Calculated properties

Formula, Space group, Method, Result
CrSb3(PO4)6, R3, r2SCAN+U, bulk modulus 72 GPa
C6H6O7, P212121, GW (G0W0 from r2SCAN), "calculated direct gap Eg,dir 8.134 eV"